| Crystal | Symmetry | Functional | Remark | Result | observed |
|---|---|---|---|---|---|
| CsUF₆ | R3̄, No. 148 | r2SCAN+U | - | phonon free energy at 50 K 38 meV/atom; phonon free energy at 100 K 32 meV/atom; phonon free energy at 200 K 9 meV/atom; phonon free energy at 298 K -23 meV/atom; phonon free energy at 600 K -163 meV/atom; phonon free energy at 1000 K -408 meV/atom | - |
| Cu₃Au₈Al₂ | C2/m, No. 12 | DFT (r2SCAN) | - | Re(ε) at 633 nm -11; imaginary part of the dielectric constant at a wavelength of 633 nm 14 | - |
| (C₄N₂S₆F₄)(AsF₆)₂ | P1̄, No. 2 | r2SCAN+SOC | - | VB spin splitting 0.00 meV; valence-band spin-splitting strength αv 0.00 eV Å; conduction-band spin splitting Δc 0.00 meV; conduction-band spin-splitting coefficient α 0.00 eV Å | - |
| amorphous Ta-La-Al-O (cation ratio Ta:La:Al = 79:14:7) | - | r2SCAN+rVV10 | a learned potential made the glass | average Z*(Al) 3.26 e; average Z*(La) 4.46 e; average Z*(O) -2.37 e; average Z*(Ta) 5.77 e | - |
| Ca₃SbP | R3c, No. 161 | r2SCAN+rVV10 | - | nearest-neighbour Ca–P distance 2.77 Å; nearest-neighbour Ca–Sb distance 3.14 Å | - |
| H4B2O4 | P21/c | DFT (r2SCAN) | - | formation enthalpy -1.4 eV atom⁻¹ | H4B2O4 (phase not stated): formation enthalpy -1410 kJ/mol (single crystal, 298.15 K, solution reaction calorimetry) |
| La₂Ag₂O₂TeSe | P4mm, No. 99 | DFT (r2SCAN) | signs depend on the cell's orientation | electronic term of the EO tensor element r33 0.22 pm/V; electronic term of the EO tensor element r13 -0.40 pm/V; electronic term of the EO tensor element r51 -0.42 pm/V | - |
| Zn₂GeS₄ | I4̄2m, No. 121 | DFT (r2SCAN) | signs depend on the cell's orientation | electronic term of the EO tensor element r41 -2.38 pm/V; electronic term of the EO tensor element r63 -2.48 pm/V | - |